Calculated properties

GaAlTe3 (Cc) (-2% biaxial strain parallel to (100)) was studied in DFT (r2SCAN), where its energy difference ΔE with respect to the unstrained lattice equals 5.439 meV per atom and its avg. in-plane stress (+ = tension) equals -1.424 GPa. Within DFT (r2SCAN), Ir3La3Si (C2/m) is found to have an intensity reflection coefficient at 450 nm of 53 %, an intensity reflection coefficient at 550 nm of 52 %, an intensity reflection coefficient at 633 nm of 53 % and an intensity reflection coefficient at 650 nm of 53 %. Ni2CaO4 (P2/c) was studied in r2SCAN+U and HSE06, where its frequency of the most intense IR-active phonon equals 535 cm^-1, its IR intensity of the most intense mode equals 427 km/mol, its total infrared intensity equals 3547 km/mol and its maximum polar LO phonon wavenumber equals 686 cm^-1. Ni2ZrSi2 (I4/mmm) was studied in DFT (r2SCAN), where its mean formation energy of a set of vacancies equals 1.80 eV. Within rMGGAC, HgBeS2 (P-4m2) is found to have an effective mass of electrons of 0.24 m_0. Within DFT (r2SCAN), SnGa3Pt2Ca2 (Cm) is found to have a shear modulus G of 39.9 GPa, a Young's modulus of 102 GPa, a Poisson's coefficient ν of 0.27, a density of 8.31 g/cc, a bulk modulus of 69.9 GPa and a universal anisotropy index (5G_V/GR + KV/KR − 6) of 0.93. Within DFT (r2SCAN), Hf2TiSi4SbSe (Amm2) is found to have a shear modulus G of 90 GPa and a Young's modulus of 216 GPa. Within r2SCAN + spin-orbit coupling, conduction electrons in Al2CaSe4 (Cccm) is found to have a thermoelectric power (TEP) at 300 K with doping of 1e+18 per cubic centimetre of -512 uV/K, a thermoelectric power (TEP) at 300 K with doping of 1e+19 per cubic centimetre of -319 uV/K, a thermoelectric power (TEP) at 300 K with doping of 1e+20 per cubic centimetre of -165 uV/K and a thermoelectric power (TEP) at 300 K with doping of 1e+21 per cubic centimetre of -70 uV/K. Within r2SCAN + spin-orbit coupling, holes in the valence band of TiSmO3Cl (C2/m) is found to have a thermoelectric power (TEP) at 300 K with doping of 1e+18 per cubic centimetre of 794 uV/K, a thermoelectric power (TEP) at 300 K with doping of 1e+19 per cubic centimetre of 595 uV/K, a thermoelectric power (TEP) at 300 K with doping of 1e+20 per cubic centimetre of 397 uV/K and a thermoelectric power (TEP) at 300 K with doping of 1e+21 per cubic centimetre of 198 uV/K. Within DFT (r2SCAN), Ti6Nb2Pd (P-1) is found to have a DOS at EF of 1.23 per eV per atom. GaHgCuIr (I-4m2) was studied in hybrid DFT (HSE06), where its mean density of states in a window of roughly ±0.2 eV centred on EF equals 0.276 states/eV per atom and its Fermi velocity averaged over the Fermi surface equals 8.375 10⁵ m/s. Within TASK, Nb5Se4 (I4/m) (+3% biaxial strain parallel to (110)) is found to have a mean density of states in a window of roughly ±0.2 eV centred on EF of 0.477 states/eV per atom.